Task: estimate the r2SCAN result for CaNi2P2 (I4/mmm, tetragonal).
Answer: hull distance 0.0 meV/atom, cohesive energy 4.56 eV atom⁻¹, density of states at the Fermi level 0.41 per eV per atom, band-structure Sommerfeld coefficient γ_band 4.75 mJ/(mol K²) and mass per unit volume 5.17 g/cm^3

Task: estimate the PBEsol+DMFT result for the (111) surface of Ni2Si (Fm-3m) (6.1 Å film).
Answer: coefficient of the T-linear term in the electronic heat capacity 2.808 mJ/(mol K²)

Q: What does r2SCAN give for CoAg3Al6 (P3m1)?
A: The hull distance is 75 meV/atom, the cohesive energy is 3.60 eV atom⁻¹, the density of states at the Fermi level is 0.18 per eV per atom, the band-structure Sommerfeld coefficient γ_band is 4.3 mJ/(mol K²) and the mass per unit volume is 5.52 g/cm^3.

Q: What does r2SCAN give for Pd2Al:Cu (2 Cu_Pd per 16 Pd sites)?
A: The reaction volume change ΔV/V0 (elements → compound) is -5.67 %, the formation energy (E_form) is -0.7799 eV/atom and the reaction energy for formation from competing phases is 0.0042 eV/atom.

Task: estimate the PBEsol+DMFT result for NiAl3 (P-1).
Answer: coefficient of the T-linear term in the electronic heat capacity 4.584 mJ/(mol K²)

Q: What does PBEsol+DMFT give for CaRuSi3 (Cmmm)?
A: The coefficient of the T-linear term in the electronic heat capacity is 6.080 mJ/(mol K²).

Q: What does PBEsol+DMFT give for W2VSe4Te2 (P3m1)?
A: The coefficient of the T-linear term in the electronic heat capacity is 25.515 mJ/(mol K²).

Task: estimate the r2SCAN result for PdP3 (Im-3, cubic).
Answer: hull distance 81 meV/atom, cohesive energy 3.86 eV atom⁻¹, density of states at the Fermi level 0.48 per eV per atom, band-structure Sommerfeld coefficient γ_band 4.48 mJ/(mol K²) and mass per unit volume 4.84 g/cm^3
As measured, it has a density of 5.787 g/cm³ (x-ray).

Task: estimate the r2SCAN result for CoIrPd (Pmmn, orthorhombic).
Answer: hull distance 85 meV/atom, cohesive energy 5.24 eV atom⁻¹, density of states at the Fermi level 0.91 per eV per atom, band-structure Sommerfeld coefficient γ_band 6.45 mJ/(mol K²), mass per unit volume 14.66 g/cm^3 and SOC-corrected formation energy 0.066 eV atom⁻¹

Task: estimate the r²SCAN+U result for LaCr3(BO3)4 (R32, rhombohedral).
Answer: S_vib at 50 K 12 J/(mol K), S_vib at 100 K 54 J/(mol K), S_vib at 200 K 166 J/(mol K), S_vib at 298 K 274 J/(mol K), S_vib at 600 K 530 J/(mol K) and S_vib at 1000 K 758 J/(mol K)

Task: estimate the r²SCAN+rVV10 result for La6Ge2PTe3 (C2/m).
Answer: hull distance 1 meV/atom, cohesive energy 5.36 eV atom⁻¹, density of states at the Fermi level 0.24 per eV per atom, band-structure Sommerfeld coefficient γ_band 6.7 mJ/(mol K²), mass per unit volume 6.05 g/cm^3 and SOC-corrected formation energy -1.641 eV atom⁻¹

Q: What does r²SCAN, quasi-harmonic to first order, at constant pressure, with the electrons' part, if any give for Lu2BeC2 (I4/mmm)?
A: The Cp(300 K) from r2SCAN is 97.5 J/(mol K).

Q: What does PET-MAD, harmonic, on a structure that the potential relaxed and DFT didn't give for BaMgSn2Se6 (I4/mcm, tetragonal)?
A: The ω_upper/ω_lower of the lowest phonon gap (MLIP, 1 if none) is 1.13, the EZP (ML potential) is 25.7 meV/atom and the MLIP vibrational entropy S_vib at 298 K is 411 J/(mol K).

Q: What does r2SCAN give for ZrTaO4 (P21/c, monoclinic)?
A: The hull distance is 117 meV/atom, the cohesive energy is 7.37 eV atom⁻¹, the density of states at the Fermi level is 0.49 per eV per atom, the band-structure Sommerfeld coefficient γ_band is 6.90 mJ/(mol K²), the mass per unit volume is 7.54 g/cm^3 and the SOC-corrected formation energy is -3.199 eV atom⁻¹.

Q: What does r²SCAN+U give for InV(PO4)2 (C2/m, monoclinic)?
A: The S_vib at 50 K is 8 J/(mol K), the S_vib at 100 K is 38 J/(mol K), the S_vib at 200 K is 113 J/(mol K), the S_vib at 298 K is 181 J/(mol K), the S_vib at 600 K is 341 J/(mol K) and the S_vib at 1000 K is 480 J/(mol K).

Q: What does r²SCAN+rVV10 give for Na2CeSnCl8 (P2/m, monoclinic)?
A: The hull distance is 108 meV/atom, the cohesive energy is 3.66 eV atom⁻¹, the density of states at the Fermi level is 0.59 per eV per atom, the band-structure Sommerfeld coefficient γ_band is 16.8 mJ/(mol K²), the mass per unit volume is 2.97 g/cm^3 and the SOC-corrected formation energy is -1.940 eV atom⁻¹.